First-principles data

Crystal  Space group  Functional  Result
TiMoCu$_2$  No. 187  PBEsol  cell volume V 54.65 Å³; number of atoms in the cell 4
ErRuSn  No. 62  PBE  unit-cell volume 256.4 Å³; number of formula units Z 4
Ga$_4$N$_2$PAs  No. 121  PBEsol+D3  volume of the unit cell 257.1 Å³; number of formula units Z 2
ThTe (thorium monotelluride)  No. 187  r2SCAN  unit-cell volume 63.90 Å³; number of atoms in the cell 2
CuNiSe2  Pc  r2SCAN  cell volume (Z = 2) 134.2 Å³
corundum-type vanadium trioxide  -  PBE  cell volume (hexagonal axes) 296.1 Å³; number of atoms in the cell 30; volume per atom 9.870 Å³
2H-SiGe  -  r2SCAN  volume of the unit cell 85.20 Å³; number of atoms in the cell 4
CSi$_2$  No. 10  PBEsol  volume of the unit cell (Z = 4) 153.2 Å³
ZnRh$_2$NiC  No. 123  SCAN+rVV10  conventional cell volume 59.13 Å³; number of formula units Z 1
SmLa3Ni4Si4  P4mm  PBE  volume of the conventional unit cell (12 atoms) 236.4 Å³; volume per atom 19.70 Å³
CuPt-ordered In2SbAs  R3m  PET-MAD-S 1.6 (machine-learned potential)  unit cell volume (hexagonal axes, 12 atoms) 379.0 Å³
Ti$_3$Te  No. 223  SG4  cell volume (Z = 2) 134.9 Å³
Ta$_2$VSi$_6$  No. 21  PBE  volume of the conventional unit cell 254.9 Å³; number of formula units Z 2; volume per atom 14.16 Å³
Sn$_4$C$_9$Si$_3$  No. 156  LDA  unit cell volume 199.6 Å³; number of atoms in the cell 16; volume per atom 12.48 Å³
C$_9$H$_8$BrNO$_2$  No. 2  r²SCAN+D4  cell volume V (42 atoms) 432.4 Å³; volume per atom 10.30 Å³
ZrScC$_4$  No. 191  LDA  volume of the unit cell 50.14 Å³; number of atoms in the cell 6; volume per atom 8.357 Å³